SevenNet-0+D3(BJ) (machine-learned potential) gives SnSi3O8 in C2 a volume of the conventional unit cell of 351.3 Å³, a number of formula units Z of 2 and a volume per atom of 14.64 Å³.

DFT (PBEsol) gives AlZnAsO in Pca21 a volume of the conventional unit cell of 260.0 Å³ and a number of atoms in the cell of 16.

hybrid DFT (HSE06) gives ZnAgPdSc in F-43m a volume of the conventional unit cell (16 atoms) of 270.1 Å³.

DFT (PBEsol) predicts that Ca3SrBa2As6 in R32 has a volume of the conventional unit cell (hexagonal axes, 36 atoms) of 1070 Å³ and a volume per atom of 29.73 Å³.

PBE+D3(BJ) gives GaSb3Se2Te4 in Cm (remark: doubtful: the cells may differ in a second way, such as a distortion that only some of them made, so their differences needn't come from the stated change) a volume of the conventional unit cell of 561.0 Å³ and a number of atoms in the cell of 20.

DFT-LDA gives Ni2PtPdO4 in C2/m a volume of the conventional unit cell (Z = 2) of 162.7 Å³ and a volume per atom of 10.17 Å³.

DFT (r2SCAN) gives AuRu4Ta in F-43m a volume of the conventional unit cell of 366.7 Å³ and a number of formula units Z of 4.

PET-OMat-S (machine-learned potential) gives GeBiInTe4 in I-4m2 a volume of the conventional unit cell of 464.7 Å³, a number of formula units Z of 2 and a volume per atom of 33.19 Å³.

rev-vdW-DF2 gives AlGaIn2Sb4 in I-4 a volume of the conventional unit cell of 531.0 Å³, a number of formula units Z of 2 and a volume per atom of 33.19 Å³.

MACE-MPA-0+D3(BJ) (machine-learned potential) predicts that Sn2CdZnO6 in Cm has a volume of the conventional unit cell of 261.6 Å³ and a number of atoms in the cell of 20.

DFT (PBEsol) predicts that Al2CoRu2 in I4/mmm has a volume of the conventional unit cell (10 atoms) of 130.9 Å³.

DFT (PBEsol) predicts that Co3Ni2Cu in P4/mmm has a volume of the conventional unit cell (6 atoms) of 63.41 Å³.

DFT (PBEsol) predicts that AlCuTi in P3m1 has a volume of the conventional unit cell (3 atoms) of 43.29 Å³.

r2SCAN+D3(BJ) predicts that Na6H4ClF in C2/m has a volume of the conventional unit cell of 352.3 Å³ and a number of atoms in the cell of 24.

DFT (r2SCAN) gives V3BiO9 in C2221 a volume of the conventional unit cell of 797.2 Å³, a number of formula units Z of 4 and a volume per atom of 15.33 Å³.

rev-vdW-DF2 gives Si7C6Ge in R3m a volume of the conventional unit cell (hexagonal axes) of 513.0 Å³ and a number of atoms in the cell of 42.

DFT (r2SCAN) gives Ba3Pb3V4O16 in R3 a volume of the conventional unit cell (hexagonal axes) of 1206 Å³ and a number of formula units Z of 3.

DFT (r2SCAN) gives Mo2C (dimolybdenum carbide) in P63/mmc a volume of the conventional unit cell of 78.84 Å³ and a number of atoms in the cell of 6.

r2SCAN+rVV10 predicts that Ga2Sb2C4N2H16Se7 in C2/c has a volume of the conventional unit cell (Z = 4) of 1942 Å³ and a volume per atom of 14.71 Å³.

DFT (r2SCAN) predicts that Fe5VZr4 in P4/mmm has a volume of the conventional unit cell of 158.3 Å³ and a number of formula units Z of 1.

DFT (PBE) predicts that Nb2TiHf3N6 in C2/m has a volume of the conventional unit cell (24 atoms) of 265.9 Å³.

DFT (PBEsol) gives RbMnVBr6 in P312 a volume of the conventional unit cell of 295.1 Å³, a number of formula units Z of 1 and a volume per atom of 32.78 Å³.

PET-MAD-S 1.6 (machine-learned potential) gives Cd3SbBr3 in Pm-3m a volume of the conventional unit cell of 197.1 Å³, a number of formula units Z of 1 and a volume per atom of 28.16 Å³.

DFT (PBE) predicts that TbInO3 in P63cm has a volume of the conventional unit cell of 435.9 Å³ and a number of atoms in the cell of 30.